Simulation summary

| Formula | Space group | Theory | Remark | Result |
|---|---|---|---|---|
| Ba2 Be2 O6 Pu1 | R-3m, no. 166 | DFT-r2SCAN | - | E_hull 46 meV per atom; cohesive energy 5.98 eV/atom; crystal density 6.60 g cm⁻³; SOC-corrected formation energy -3.096 eV/atom |
| Cr1 F6 Hg3 O2 | C2/m, no. 12 | r²SCAN+U+rVV10 | - | E_hull 44 meV per atom; crystal density 7.39 g cm⁻³; SOC-corrected formation energy -1.718 eV/atom |
| RbCrReO6 | C2 | r²SCAN+U | - | E_hull 180 meV per atom; crystal density 4.96 g cm⁻³; SOC-corrected formation energy -1.938 eV/atom |
| N11 Si6 Sm3 | P4bm, no. 100 | DFT-r2SCAN | 4f levels left out | E_hull 0.0 meV per atom; crystal density 5.29 g cm⁻³ |
| C6H15N3OP2 | P-3 | r²SCAN+rVV10 | - | E_hull 193 meV per atom; cohesive energy 4.12 eV/atom; crystal density 1.47 g cm⁻³ |
| C2 Ca1 O6 Sr1 | C2/c, no. 15 | DFT-r2SCAN | - | E_hull 15 meV per atom; cohesive energy 6.05 eV/atom; crystal density 3.29 g cm⁻³ |
| C30H24F8N4O8 | P-1, no. 2 | r²SCAN+rVV10 | - | E_hull 292 meV per atom; cohesive energy 5.02 eV/atom; crystal density 1.72 g cm⁻³ |
| K3 La1 S6 Sm2 | C2/m, no. 12 | r²SCAN+rVV10 | 4f levels left out | E_hull 2 meV per atom; crystal density 3.80 g cm⁻³ |